With r²SCAN, against HSE06's band edges, we obtain for vanadium substituting for yttrium in BiO6Y3 in R-3 a donor CTL below the CB minimum of 2.01 eV, a depth of the deepest vanadium defect level of 1.83 eV and an acceptor energy level E_A measured from the top of the valence band of 2.59 eV.
With r²SCAN+rVV10, against HSE06's band edges, we obtain for the Tl_Cd defect in BeCd3Se4 in P-43m a donor CTL below the CB minimum of 0.68 eV and a distance of the deepest charge transition level from the closer band edge of 0.68 eV.
With a hydrogen-like model (on r²SCAN+rVV10's band mass), we obtain for the Mg_Cu defect in Cu3Ga3Se2Te4 in C2 (remark: a hydrogen-like estimate) a donor CTL below the CB minimum of 0.01 eV and a distance of the deepest charge transition level from the closer band edge of 0.01 eV.
Calculations on interstitial Li in Ag2CuPTe4 in I-4 with a hydrogen-like model (on r²SCAN+rVV10's band mass) (remark: a hydrogen-like estimate) yield a donor CTL below the CB minimum of 0.02 eV and a distance of the deepest charge transition level from the closer band edge of 0.02 eV.
With a hydrogen-like model (on r²SCAN's band mass), we obtain for Sb on Ge's site in rutile GeO2 in P42/mnm (remark: a hydrogen-like estimate) a donor CTL below the CB minimum of 0.02 eV and a distance of the deepest charge transition level from the closer band edge of 0.02 eV.
Calculations on the P_S defect in Hg2MgS3 in Imm2 with r²SCAN+rVV10, against HSE06's band edges yield a donor CTL below the CB minimum of 0.90 eV, an acceptor energy level E_A measured from the top of the valence band of 0.64 eV and a distance of the deepest charge transition level from the closer band edge of 0.64 eV.
Calculations on Sb on Ge's site in Sn3GeO8 in Immm with a hydrogen-like model (on r²SCAN's band mass) (remark: a hydrogen-like estimate) yield a donor CTL below the CB minimum of 0.02 eV and a distance of the deepest charge transition level from the closer band edge of 0.02 eV.
Calculations on the Cu_Pb defect in beta-lead monoxide with r²SCAN+rVV10, against HSE06's band edges yield a donor CTL below the CB minimum of 2.02 eV, an acceptor energy level E_A measured from the top of the valence band of 2.13 eV and a distance of the deepest charge transition level from the closer band edge of 0.93 eV.